FePd7 (space group No. 225)
functional: DFT (r2SCAN)
unit cell volume (Z = 4): 469.8 Å³

Ti2MnIr2CuGa2 (space group P-4m2)
functional: DFT (PBEsol)
unit cell volume: 107.4 Å³
number of formula units Z: 1

Cs3RbTlAl3S8 (space group No. 5)
functional: DFT (r2SCAN)
unit cell volume (Z = 2): 1020 Å³
volume per atom: 31.89 Å³

LuIn2 (space group No. 191)
functional: DFT (r2SCAN)
unit cell volume (Z = 1): 72.18 Å³
volume per atom: 24.06 Å³